Calculated properties

We ran Boltzmann equation in the hybrid HSE06 on Gd2CoIrB4 (P21/m) (temperature: 300) and found that its HSE06-BTE average phonon linewidth normalized by frequency at 300 K is 0.64 % and its coherence fraction κC/κL at 300 K (HSE06, BTE) is 0.48 %.